DFT results

At the TASK level, GeLi2S4Th (P2/m, #10) shows a hole effective mass (harmonic mean over directions) of 0.419 m0.
At the hybrid DFT (HSE06) level, the (100) surface of K2NaTiOF5 (I4mm) (8.8 Å film) shows a mean nearest-neighbour distance of 2.098 Å, a vertical distance between the film's topmost and bottommost nuclei of 8.352 Å and a minimum distance between any two atoms of 1.680 Å.
According to r²SCAN+D3(BJ), In2SeS (Cm) has an atomic volume of 25 Å³/atom.
According to r²SCAN+rVV10, BrCl7Nb3 (Cm, #8) has a compression modulus of 31 GPa.
According to rMS-RPBEl, Co8CuHf3 (R3m, #160) has a net spin moment of 0.7 μB per atom.
According to hybrid DFT (HSE06), YPd2Al3 (P6/mmm) (+3% biaxial strain in the (10-10) plane) (remark: without LO-TO splitting) has a maximum zone-center phonon frequency (no LO-TO splitting) of 430 cm⁻¹.
At the DFT (r2SCAN) level, CoNi2PtW2 (P4mm, #99) shows a compression modulus of 255 GPa.
According to DFT (r2SCAN), calcium dichromate (CaCr2O7) (P21, #4) has a high-frequency relative permittivity of 2.92, an ionic dielectric constant of 3.06, a refractive index of 1.71, a linear birefringence of 0.150, a below-gap reflectance of 0.068 and an electronic part of the polarisability (α_el) of 15.9 Å³ per formula unit.
According to hybrid DFT (HSE06), Mg2Hg2S3Se (R3m) (-3% biaxial strain in the (11-20) plane, other dimensions held) (remark: without LO-TO splitting) has a maximum zone-center phonon frequency (no LO-TO splitting) of 388 cm⁻¹.
At the r²SCAN+rVV10 level, MoSe4Te4W3 (P3m1, #156) shows a shear modulus of 34.8 GPa, a Young's modulus of elasticity of 83.4 GPa, a negative ratio of transverse to axial strain of 0.20, a theoretical density of 8.85 g/cm³, an incompressibility K of 36.9 GPa and a universal anisotropy factor A_U of 3.1.
At the PET-OMAD-S (machine-learned potential) level, ordered CdSe0.375Te0.625 (P3m1, #156) shows a formation enthalpy of -0.4 eV atom⁻¹.
At the r²SCAN+rVV10 level, the (110) surface plane of MgSn4Te5 (I4/m, #87) shows a γ_surf of 0.4 J/m^2.
At the DFT (r2SCAN) level, BaSrHgSn (F-43m) shows a theoretical energy band gap of 0.3 eV.
At the r²SCAN+rVV10 with HSE06 band edges level, selenium-site iodine (I_{Se}) in Hg2P2Se6 (C2/c, #15) (Wyckoff site 8f, x = 0.21, y = 0.11, z = 0.16, optimal growth conditions for forming this defect) (remark: further charges may be stable) shows an energy of defect formation with the Fermi level at the gap centre of 1.37 eV.
At the DFT (r2SCAN) level, Hf6ZnGa (P4/mmm) shows a V_zz(Zn) of 0.09 ×10²¹ V/m², a quadrupole asymmetry parameter for zinc of 0.00, a Zn quadrupolar coupling constant C_Q (absolute value) of 0.252 MHz, a highest-frequency Zn NQR line of 0.075 MHz, a V_zz(Ga) of 0.06 ×10²¹ V/m² and a quadrupole asymmetry parameter for gallium of 0.00.
At the DFT (r2SCAN) level, Sc10TaNb9O40 (C2) shows a shear modulus of 94 GPa and a Young's modulus of elasticity of 244 GPa.